Q: What does r2SCAN+rVV10 give for Fm-3m LaS(100) on Pn-3m Cu2O(110)?
A: The minimum distance across the interface d$_{min}$ is 2.22 Å.

Q: What does r2SCAN+rVV10 give for a Ru$_{2}$Si(001)/hexagonal Si$_{3}$N$_{4}$(10$\bar{1}$0) stack?
A: The minimum distance across the interface d$_{min}$ is 1.84 Å and the interface dipole (ID) is -0.95 eV.

Q: What does r2SCAN+rVV10 give for an Au(111)/AlN(10$\bar{1}$0) stack?
A: The minimum distance across the interface d$_{min}$ is 2.17 Å and the interface dipole (ID) is 0.79 eV.

Q: What does r2SCAN+rVV10 give for a Ru(0001)/trigonal SiO$_{2}$(01$\bar{1}$1) stack, coincidence cell 3?
A: The minimum distance across the interface d$_{min}$ is 2.12 Å and the interface dipole (ID) is 0.206 eV.

Q: What does r2SCAN+rVV10 give for F-43m CuBr(100) on F-43m AlP(100), fit 2?
A: The closest atomic contact across the interface is 2.16 Å.

Task: estimate the r2SCAN+rVV10 result for a V$_{3}$B$_{4}$(001)/BaI$_{2}$(100) stack.
Answer: minimum distance across the interface d$_{min}$ 2.73 Å and interface dipole (ID) 0.323 eV

Q: What does r2SCAN+rVV10 give for a V$_{3}$Sn(100)/InI(010) stack?
A: The minimum distance across the interface d$_{min}$ is 2.67 Å and the interface dipole (ID) is 0.275 eV.

Task: estimate the r2SCAN+rVV10 result for a SrNbO$_{3}$(010)/SrWO$_{4}$(001) stack.
Answer: minimum distance across the interface d$_{min}$ 1.91 Å and interface dipole (ID) 0.772 eV

Task: estimate the r2SCAN+rVV10 result for a TmIn$_{3}$(100)/MgO(100) stack.
Answer: minimum distance across the interface d$_{min}$ 2.36 Å and interface dipole (ID) 1.92 eV

Q: What does r2SCAN+rVV10 give for P63/mmc Zr2InN(0001) on I-42d AgInS2(101)?
A: The minimum distance across the interface d$_{min}$ is 2.52 Å and the interface dipole (ID) is -0.493 eV.

Task: estimate the r2SCAN+rVV10 result for a Ta(110)/hexagonal GaN(11$\bar{2}$0) stack, coincidence cell 2.
Answer: minimum distance across the interface d$_{min}$ 2.06 Å and interface dipole (ID) 0.833 eV

Q: What does r2SCAN+rVV10 give for a ScAl$_{3}$(110)/AlInN$_{2}$(100) [wurtzite (11-20)] stack?
A: The minimum distance across the interface d$_{min}$ is 1.81 Å and the interface dipole (ID) is 0.38 eV.

Q: What does r2SCAN+rVV10 give for a HfN(100)/Cu$_{2}$CdSnTe$_{4}$(001) stack?
A: The minimum distance across the interface d$_{min}$ is 2.19 Å and the interface dipole (ID) is -2.45 eV.

Task: estimate the r2SCAN+rVV10 result for R-3c Fe2O3(01-12) on P3121 GeO2(10-10).
Answer: minimum distance across the interface d$_{min}$ 1.75 Å and interface dipole (ID) -0.970 eV

Q: What does r2SCAN+rVV10 give for a NiSi$_{2}$(111)/ThS$_{2}$(001) stack?
A: The minimum distance across the interface d$_{min}$ is 2.23 Å and the interface dipole (ID) is 0.36 eV.

Q: What does r2SCAN+rVV10 give for a hexagonal Co(10$\bar{1}$0)/MoO$_{3}$(100) stack?
A: The minimum distance across the interface d$_{min}$ is 1.80 Å and the interface dipole (ID) is -1.76 eV.

Task: estimate the r2SCAN+rVV10 result for a SiO$_{2}$(100) (I$\bar{4}$2d)/cubic SrZrO$_{3}$(110) stack.
Answer: minimum distance across the interface d$_{min}$ 1.61 Å

Q: What does r2SCAN+rVV10 give for a Cu$_{2}$SnTe$_{3}$(121)/SrGa$_{4}$O$_{7}$(100) stack?
A: The minimum distance across the interface d$_{min}$ is 2.13 Å and the interface dipole (ID) is -0.96 eV.

Q: What does r2SCAN+rVV10 give for a hexagonal NbN(10$\bar{1}$1)/SnO(001) stack?
A: The minimum distance across the interface d$_{min}$ is 2.82 Å and the interface dipole (ID) is -0.45 eV.

Q: What does r2SCAN+rVV10 give for a ScPt(111)/trigonal La$_{2}$O$_{3}$(0001) stack?
A: The minimum distance across the interface d$_{min}$ is 1.98 Å and the interface dipole (ID) is 1.53 eV.

Q: What does r2SCAN+rVV10 give for an YSi(010)/triclinic HfZrO$_{4}$(110) [baddeleyite (110)] stack?
A: The minimum distance across the interface d$_{min}$ is 2.28 Å and the interface dipole (ID) is 0.16 eV.

Task: estimate the r2SCAN+rVV10 result for Fm-3m Rh(100) on C2/m Ca3V2O8(100).
Answer: minimum distance across the interface d$_{min}$ 2.10 Å and interface dipole (ID) 1.15 eV

Task: estimate the r2SCAN+rVV10 result for a VN(100)/CrN(100) stack.
Answer: minimum distance across the interface d$_{min}$ 2.07 Å

Q: What does r2SCAN+rVV10 give for a hexagonal GaN(11$\bar{2}$0)/rhombohedral LaAlO$_{3}$(01$\bar{1}$2) stack?
A: The minimum distance across the interface d$_{min}$ is 1.88 Å.

Task: estimate the r2SCAN+rVV10 result for a Co$_{2}$Si(001)/LaYO$_{3}$(001) stack.
Answer: minimum distance across the interface d$_{min}$ 1.74 Å

Task: estimate the r2SCAN+rVV10 result for a LuPd(100)/LaCuO$_{2}$(11$\bar{2}$0) stack.
Answer: minimum distance across the interface d$_{min}$ 2.01 Å and interface dipole (ID) 1.81 eV

Task: estimate the r2SCAN+rVV10 result for a 6H SiC(10$\bar{1}$0)/PbZrO$_{3}$(011) stack.
Answer: minimum distance across the interface d$_{min}$ 1.62 Å

Q: What does r2SCAN+rVV10 give for a BAs(100)/Y$_{2}$Ge$_{2}$O$_{7}$(001) stack?
A: The minimum distance across the interface d$_{min}$ is 1.30 Å.

Q: What does r2SCAN+rVV10 give for a TiSi$_{2}$(010) (Fddd)/ZnSnAs$_{2}$(110) stack?
A: The minimum distance across the interface d$_{min}$ is 2.33 Å and the interface dipole (ID) is -0.04 eV.

Task: estimate the r2SCAN+rVV10 result for a Co$_{2}$FeAl(111)/MoSe$_{2}$(0001) stack.
Answer: minimum distance across the interface d$_{min}$ 2.37 Å and interface dipole (ID) -0.466 eV

Q: What does r2SCAN+rVV10 give for a Zr$_{5}$Si$_{3}$(0001)/Ge(111) stack?
A: The minimum distance across the interface d$_{min}$ is 2.60 Å and the interface dipole (ID) is -1.64 eV.

Q: What does r2SCAN+rVV10 give for a RhSi(110)/CdTe(110) stack?
A: The minimum distance across the interface d$_{min}$ is 2.49 Å and the interface dipole (ID) is 0.99 eV.